Simulation summary

r2SCAN predicts that barium metasilicate (BaSiO3) (C2/c, #15) has a DOS effective mass m_d* of the conduction band of 0.48 m_0, a conduction band effective density of states N_c at 300 K of 8.3e+18 per cm³, an energy difference between the first and second conduction bands of 0.25 eV, a m_h of 25 m_0, a m*_DOS,h of 14 m_0 and an effective density of states at the valence band edge at 300 K of 1.3e+21 per cm³.
r2SCAN gives Mg14CdZnO16 (Pmmm) a main component V_zz of the EFG tensor at Cd of -7.79 ×10²¹ V/m², a cadmium electric field gradient (EFG) asymmetry parameter of 0.09, a main component V_zz of the EFG tensor at Zn of -5.19 ×10²¹ V/m², a zinc electric field gradient (EFG) asymmetry parameter of 0.45, a magnitude of the Zn quadrupole coupling constant of 15.3 MHz and a maximum zinc nuclear quadrupole resonance (NQR) frequency of 4.43 MHz.
r2SCAN predicts that the 193Ir Mössbauer spectrum of Ce2Ir5B2 (R-3m) has a mean isomer shift δ with respect to metallic iridium of 0.42 mm/s.
r2SCAN+rVV10 gives Gd6NiTe2 (P-62m, #189) a vibrational Helmholtz free energy at 50 K of 16 meV/atom, a vibrational Helmholtz free energy at 100 K of 9 meV/atom, a vibrational Helmholtz free energy at 200 K of -21 meV/atom, a vibrational Helmholtz free energy at 298 K of -64 meV/atom, a vibrational Helmholtz free energy at 600 K of -238 meV/atom and a vibrational Helmholtz free energy at 1000 K of -529 meV/atom.
r2SCAN predicts that HfNb2Ir (F-43m, #216) has an imaginary dielectric function ε_2 (interband only) at 0.5 eV of 72, an imaginary dielectric function ε_2 (interband only) at 0.75 eV of 67, an imaginary dielectric function ε_2 (interband only) at 1 eV of 57, an imaginary dielectric function ε_2 (interband only) at 1.25 eV of 65, an imaginary dielectric function ε_2 (interband only) at 1.5 eV of 41 and an imaginary dielectric function ε_2 (interband only) at 2 eV of 27.
HSE06 predicts that Li_Mg–Li_Mg in magnesium monoxide (MgO) has a spin magnetic moment in the 0 charge state of 2 Bohr magnetons, a spin magnetic moment in the -1 charge state of 1 Bohr magnetons and a spin magnetic moment in the -2 charge state of 0 Bohr magnetons.
r2SCAN gives Li3RhH4 (Cmcm, #63) a single-axis rms displacement u_rms (Li, 0 K) of 0.095 angstrom, a single-axis rms displacement u_rms (Rh, 0 K) of 0.040 angstrom and a single-axis rms displacement u_rms (H, 0 K) of 0.145 angstrom.
r2SCAN+rVV10 predicts that hexagonal Ti(10-10) on a rhombohedral LiTaO3(11-20) substrate (remark: this method failed a lab check: work of separation) has an interfacial work of separation of 3.09 J m-2.